Calculated properties

formula  symmetry  functional  remark  result
griceite (LiF)  -  PET-OMat (a learned potential that was trained on PBE), at its own relaxed structure and not DFT's  -  unit cell volume (Z = 4) 66.96 Å³; volume per atom 8.370 Å³
In₂NP  #156  WC  -  unit cell volume (4 atoms) 82.31 Å³; volume per atom 20.58 Å³
Ca2SnTiO6  P4/mmm  AM05+U  -  cell volume V 123.8 Å³; number of formula units Z 1; volume per atom 12.38 Å³
MnMgSe₂  #160  MACE-MPA-0 (machine-learned potential)  not the ground state  cell volume (hexagonal axes) 321.2 Å³; number of formula units Z 3